Nb5Ni (space group Cmmm, no. 65) / PET-MAD-S 1.6 (machine-learned potential) / lowest ω_opt(Γ) (< 0 if imaginary): 107.1 1/cm
MgAg12Al6 (space group R-3, no. 148) / r2SCAN / density of electronic states at ε_F: 0.24 per eV per atom
P-3m1 ZrTe2(0001) on P-3m1 La2O3(0001) / r²SCAN+rVV10 with HSE06 band edges (remark: this method failed a lab check: a barrier's change between two metals on one substrate) / φ_Bn: 3.86 eV / φ_Bp: 1.41 eV
Na4CaSi2Se6 (space group C2, no. 5) / r2SCAN / m_e*: 0.77 m_0
Rb2HgO2 (space group I4/mmm, no. 139) / r2SCAN / mean Rb on-site force constant: 39 N/m / mean Hg on-site force constant: 254 N/m / mean O on-site force constant: 139 N/m
ordered Hg0.75Cd0.25S (space group I-42m, no. 121) / r²SCAN+rVV10 / rigidity modulus: 13.7 GPa / E-modulus: 38.4 GPa / Poisson's ratio: 0.40 / volumetric mass density: 6.87 g cm⁻³ / K: 62.1 GPa / universal elastic anisotropy (A_U): 1.6
β-gallium sesquioxide (space group C2/m, no. 12), pair made of a carbon substitutional on oxygen and a germanium substitutional on gallium / r2SCAN / (0/+) defect level above the top of the valence band: 1.98 eV / (-/0) defect level above the top of the valence band: 2.68 eV
Cs2PbF2Br2Cl2 (space group Fmmm, no. 69) / TM / theoretical minimum direct band gap: 1.803 eV
C12H9N2O5PV (space group P21/m, no. 11) / r²SCAN+rVV10 / magnetic moment per atom: 0.00 μB per atom
LiNi(SO4)F (space group P-1), (100) surface / r²SCAN+U / surface formation energy: 0.59 J/m^2
WPd12Ga3 (space group P4/mmm) / r2SCAN / volume per atom: 14.7 Å3/atom
CdAlSbSe (space group R3m) / r²SCAN + spin-orbit coupling (remark: The undoped crystal's own electrons and holes change the coefficient by 10 μV/K or more up to 10¹⁸ per cm³ at 900 K, and the second set's often at heavier doping and lower temperature too. Those values hang on the gap, and on giving electrons and holes the same relaxation time. r2SCAN usually makes a gap too narrow. HSE06 gives these bands a gap of 1.06 eV) / intrinsic S_aa(600 K): -91 μV/K / intrinsic S_aa(900 K): -81 μV/K / c-axis Seebeck coefficient α_c (undoped, T = 600 K): -679 μV/K / c-axis Seebeck coefficient α_c (undoped, T = 900 K): -491 μV/K